* ScCo2AlC (Cmcm): r²SCAN cell volume (Z = 4) 250.6 Å³